{"compound": "monoclinic LaMnO4", "space_group": "P21/c, No. 14", "method": "r2SCAN+U", "mean Bader charge (La) [e]": 2.27, "mean Bader charge (Mn) [e]": 1.98, "mean Bader charge (O) [e]": -1.06}
{"compound": "VF4", "space_group": "Pnnm", "method": "r2SCAN+U+rVV10", "mean Bader charge (V) [e]": 2.43, "mean Bader charge (F) [e]": -0.61}
{"compound": "tetragonal Hf5In4Al", "space_group": "P4/mmm, No. 123", "method": "r2SCAN meta-GGA", "mean Bader charge (Hf) [e]": 0.75, "mean Bader charge (In) [e]": -0.78, "mean Bader charge (Al) [e]": -0.65}
{"compound": "Ca2Mg3Au9", "space_group": "C222", "method": "r2SCAN meta-GGA", "mean Bader charge (Ca) [e]": 1.48, "mean Bader charge (Mg) [e]": 1.60, "mean Bader charge (Au) [e]": -0.86}
{"compound": "Sr2In5Al3", "space_group": "P-4m2", "method": "r2SCAN meta-GGA", "mean Bader charge (Sr) [e]": 1.40, "mean Bader charge (In) [e]": -0.59, "mean Bader charge (Al) [e]": 0.05}
{"compound": "LaRhPF", "space_group": "P4/nmm", "method": "r2SCAN meta-GGA", "mean Bader charge (La) [e]": 1.84, "mean Bader charge (Rh) [e]": -0.28, "mean Bader charge (P) [e]": -0.72, "mean Bader charge (F) [e]": -0.84}
{"compound": "tetragonal Sr2AgGa4Sn3", "space_group": "P-4m2, No. 115", "method": "r2SCAN meta-GGA", "mean Bader charge (Sr) [e]": 1.42, "mean Bader charge (Ag) [e]": -0.56, "mean Bader charge (Ga) [e]": -0.23, "mean Bader charge (Sn) [e]": -0.46}
{"compound": "monoclinic C13H14N2O3", "space_group": "P21, No. 4", "method": "r2SCAN+rVV10", "mean Bader charge (C) [e]": 0.34, "mean Bader charge (H) [e]": 0.07, "mean Bader charge (O) [e]": -1.21, "mean Bader charge (N) [e]": -0.86}
{"compound": "tetragonal AuSn3P2", "space_group": "I4/mmm, No. 139", "method": "r2SCAN meta-GGA", "mean Bader charge (Au) [e]": -0.80, "mean Bader charge (Sn) [e]": 0.87, "mean Bader charge (P) [e]": -0.91}
{"compound": "orthorhombic Ba3Pt4Ge4", "space_group": "Immm, No. 71", "method": "r2SCAN meta-GGA", "mean Bader charge (Ba) [e]": 1.30, "mean Bader charge (Pt) [e]": -0.97, "mean Bader charge (Ge) [e]": -0.01}
{"compound": "CoVS2", "space_group": "Pnma", "method": "r2SCAN meta-GGA", "mean Bader charge (Co) [e]": 0.51, "mean Bader charge (V) [e]": 1.38, "mean Bader charge (S) [e]": -0.94}
{"compound": "lautarite Ca(IO3)2", "method": "r2SCAN meta-GGA", "mean Bader charge (Ca) [e]": 1.68, "mean Bader charge (I) [e]": 2.68, "mean Bader charge (O) [e]": -1.17}
{"compound": "tetragonal CaRuSb2", "space_group": "P4/nmm, No. 129", "method": "r2SCAN meta-GGA", "mean Bader charge (Ca) [e]": 1.42, "mean Bader charge (Ru) [e]": -0.59, "mean Bader charge (Sb) [e]": -0.41}
{"compound": "tetragonal SrPd4P2", "space_group": "P42/mnm, No. 136", "method": "r2SCAN meta-GGA", "mean Bader charge (Sr) [e]": 1.40, "mean Bader charge (Pd) [e]": -0.16, "mean Bader charge (P) [e]": -0.39}
{"compound": "hexagonal Zr5Sb3N", "space_group": "P63/mcm, No. 193", "method": "r2SCAN meta-GGA", "mean Bader charge (Zr) [e]": 1.32, "mean Bader charge (Sb) [e]": -1.58, "mean Bader charge (N) [e]": -1.84}
{"compound": "cubic IrInSb", "space_group": "F-43m, No. 216", "method": "r2SCAN meta-GGA", "mean Bader charge (Ir) [e]": -1.19, "mean Bader charge (In) [e]": 0.79, "mean Bader charge (Sb) [e]": 0.40}